Ti$_2$In$_2$C (space group R$\bar{3}$m, No. 166) by DFT (r2SCAN) => quadrupole coupling size (In) 369 MHz, highest NQR line (In) 61.5 MHz, field gradient Vzz (C) 0.21 ×10²¹ V/m², field gradient's asymmetry (C) 0.00
CoTi$_2$O$_2$(PO$_4$)$_2$ (space group P2$_1$/c, No. 14) by r2SCAN+U => quadrupole coupling size (Ti) 33.3 MHz, highest NQR line (Ti) 7.00 MHz, field gradient Vzz (P) 0.69 ×10²¹ V/m², field gradient's asymmetry (P) 0.13
Cs$_2$KYAs$_2$ (space group Ibam, No. 72) by r2SCAN+rVV10 => quadrupole coupling size (K) 4.40 MHz, highest NQR line (K) 2.26 MHz, field gradient Vzz (Y) -6.17 ×10²¹ V/m², field gradient's asymmetry (Y) 0.14, field gradient Vzz (As) 5.41 ×10²¹ V/m², field gradient's asymmetry (As) 0.02
Sc$_2$HfZn$_6$ (space group P6/mmm, No. 191) by DFT (r2SCAN) => quadrupole coupling size (Hf) 1992 MHz, highest NQR line (Hf) 427 MHz, field gradient Vzz (Zn) 6.61 ×10²¹ V/m², field gradient's asymmetry (Zn) 0.32, quadrupole coupling size (Zn) 19.5 MHz, highest NQR line (Zn) 5.74 MHz